PuCaRbCl₆ (P-31c) / r2SCAN+U / hull distance 19 meV per atom / D_calc 3.09 g/cm³
OsAsTe (P2₁/c) / DFT-r2SCAN / hull distance 0.0 meV per atom / cohesive energy of the solid 4.69 eV per atom / D_calc 10.82 g/cm³ / ΔHf (incl. SOC) -0.254 eV per atom; vs measured: density 10.99 g/cm³ (arsenopyrite type, 298 K, X-ray density)
NpSr₂O₂N₂ (I4/mmm) / DFT-r2SCAN / hull distance 2 meV per atom / cohesive energy of the solid 5.57 eV per atom / D_calc 6.92 g/cm³ / ΔHf (incl. SOC) -2.289 eV per atom
scheelite NbLuO₄ (I4₁/a) / DFT-r2SCAN / hull distance 0.0 meV per atom / cohesive energy of the solid 7.11 eV per atom / D_calc 7.73 g/cm³
Tb₃Rb₃TeS₈ (R-3m) / r2SCAN+rVV10 (remark: 4f levels left out) / hull distance 18 meV per atom / D_calc 4.33 g/cm³ / ΔHf (incl. SOC) -1.729 eV per atom
Na2TiF6 (P321) / DFT-r2SCAN / hull distance 0.0 meV per atom / cohesive energy of the solid 4.81 eV per atom / D_calc 2.80 g/cm³; vs measured: Na2TiF6 (hexagonal, P-3m1): density 2.78 g/cm³
C₁₆H₁₁ClO₂ (P-1) / r2SCAN+rVV10 / hull distance 205 meV per atom / cohesive energy of the solid 5.33 eV per atom / D_calc 1.54 g/cm³
C7H9NO6S (P-1) / r2SCAN+rVV10 / hull distance 140 meV per atom / cohesive energy of the solid 4.78 eV per atom / D_calc 1.77 g/cm³
C₂₁H₁₄BrFO₂S (P-1) / r2SCAN+rVV10 / hull distance 246 meV per atom / cohesive energy of the solid 5.24 eV per atom / D_calc 1.72 g/cm³
V₂TiLiO₆ (P1) / r2SCAN+U / hull distance 31 meV per atom / D_calc 4.24 g/cm³
CuLiRbBr₄ (P-1) / r2SCAN+rVV10 / hull distance 50 meV per atom / cohesive energy of the solid 3.00 eV per atom / D_calc 3.90 g/cm³
C₂₆H₃₄Br₄Ru₂ (P-1) / r2SCAN+rVV10 / hull distance 81 meV per atom / cohesive energy of the solid 4.65 eV per atom / D_calc 2.19 g/cm³
Na2Mn2(C2O4)(SO3)2·2H2O (C2/c) / r2SCAN+U+rVV10 / hull distance 94 meV per atom / D_calc 2.65 g/cm³
InCdAsS (R3m) / r2SCAN+rVV10 / hull distance 20 meV per atom / cohesive energy of the solid 3.08 eV per atom / D_calc 5.20 g/cm³
C₃₀H₂₈S₂ (P-1) / r2SCAN+rVV10 / hull distance 185 meV per atom / cohesive energy of the solid 5.01 eV per atom / D_calc 1.32 g/cm³
C₁₃H₉Cu₂N₃O₄ (Pc) / r2SCAN+rVV10 / hull distance 237 meV per atom / cohesive energy of the solid 5.23 eV per atom / D_calc 2.11 g/cm³